DFT results

Ga2Pd2MgCa (P-3m1) by r2SCAN -> Ca 3d PDOS at EF (states/eV/Ca atom) 0.28, Pd 4d PDOS at EF (states/eV/Pd atom) 0.19, Ga 4s PDOS at EF (states/eV/Ga atom) 0.057, Ga 4p PDOS at EF (states/eV/Ga atom) 0.59
Zr4Ni3Pt (Pmm2) by r2SCAN -> Zr 4d PDOS at EF (states/eV/Zr atom) 0.57, Ni 3d PDOS at EF (states/eV/Ni atom) 0.21, Pt 5d PDOS at EF (states/eV/Pt atom) 0.10
GaPdSrGe2 (I-4m2) by r2SCAN -> Sr 4d PDOS at EF (states/eV/Sr atom) 0.28, Pd 4d PDOS at EF (states/eV/Pd atom) 0.22, Ga 4s PDOS at EF (states/eV/Ga atom) 0.069, Ga 4p PDOS at EF (states/eV/Ga atom) 0.11, Ge 4s PDOS at EF (states/eV/Ge atom) 0.036, Ge 4p PDOS at EF (states/eV/Ge atom) 0.26
SnAlP14 (Pnma) by r2SCAN -> Al 3p PDOS at EF (states/eV/Al atom) 0.19, Sn 5s PDOS at EF (states/eV/Sn atom) 0.009, Sn 5p PDOS at EF (states/eV/Sn atom) 0.21, P 3p PDOS at EF (states/eV/P atom) 0.20
Zn2RhMn (Fm-3m) by r2SCAN -> Mn 3d PDOS at EF (states/eV/Mn atom) 0.31, Rh 4d PDOS at EF (states/eV/Rh atom) 0.33, Zn 3d PDOS at EF (states/eV/Zn atom) 0.007
FrHPo (Amm2) by r2SCAN+rVV10 -> H 1s PDOS at EF (states/eV/H atom) 0.001, Po 6p PDOS at EF (states/eV/Po atom) 1.34
Ni3Cu3Zn2 (Pmmm) by r2SCAN -> Ni 3d PDOS at EF (states/eV/Ni atom) 0.62, Cu 3d PDOS at EF (states/eV/Cu atom) 0.074, Zn 3d PDOS at EF (states/eV/Zn atom) 0.014
GaCrTaC (P-3m1) by r2SCAN -> Ta 5d PDOS at EF (states/eV/Ta atom) 0.62, Cr 3d PDOS at EF (states/eV/Cr atom) 0.35, Ga 4s PDOS at EF (states/eV/Ga atom) 0.021, Ga 4p PDOS at EF (states/eV/Ga atom) 0.16, C 2p PDOS at EF (states/eV/C atom) 0.073
GaMgSr (P4/nmm) by r2SCAN -> Sr 4d PDOS at EF (states/eV/Sr atom) 0.48, Ga 4s PDOS at EF (states/eV/Ga atom) 0.023, Ga 4p PDOS at EF (states/eV/Ga atom) 1.01
Ag4In5Ga (C2/m) by r2SCAN -> Ag 4d PDOS at EF (states/eV/Ag atom) 0.046, In 5s PDOS at EF (states/eV/In atom) 0.12, In 5p PDOS at EF (states/eV/In atom) 0.36, Ga 4s PDOS at EF (states/eV/Ga atom) 0.11, Ga 4p PDOS at EF (states/eV/Ga atom) 0.33
Al6ZnAg12 (R-3) by r2SCAN -> Ag 4d PDOS at EF (states/eV/Ag atom) 0.043, Zn 3d PDOS at EF (states/eV/Zn atom) 0.002, Al 3p PDOS at EF (states/eV/Al atom) 0.32
YAuZnIn (F-43m) by r2SCAN -> Y 4d PDOS at EF (states/eV/Y atom) 0.39, Au 5d PDOS at EF (states/eV/Au atom) 0.051, Zn 3d PDOS at EF (states/eV/Zn atom) 0.005, In 5s PDOS at EF (states/eV/In atom) 0.070, In 5p PDOS at EF (states/eV/In atom) 0.25
NiY4TeSe2 (P2/m) by r2SCAN+rVV10 -> Y 4d PDOS at EF (states/eV/Y atom) 0.86, Ni 3d PDOS at EF (states/eV/Ni atom) 0.26, Te 5s PDOS at EF (states/eV/Te atom) 0.005, Te 5p PDOS at EF (states/eV/Te atom) 0.083, Se 4p PDOS at EF (states/eV/Se atom) 0.10
AuTlSe (Imma) by r2SCAN+rVV10 -> Tl 6s PDOS at EF (states/eV/Tl atom) 0.005, Tl 6p PDOS at EF (states/eV/Tl atom) 0.014, Au 5d PDOS at EF (states/eV/Au atom) 0.011, Se 4p PDOS at EF (states/eV/Se atom) 0.061
Ta5V5Ga6 (Pm) by r2SCAN -> Ta 5d PDOS at EF (states/eV/Ta atom) 0.70, V 3d PDOS at EF (states/eV/V atom) 1.26, Ga 4s PDOS at EF (states/eV/Ga atom) 0.019, Ga 4p PDOS at EF (states/eV/Ga atom) 0.12
AlFe4Nb (F-43m) by r2SCAN -> Nb 4d PDOS at EF (states/eV/Nb atom) 0.42, Fe 3d PDOS at EF (states/eV/Fe atom) 0.48, Al 3p PDOS at EF (states/eV/Al atom) 0.26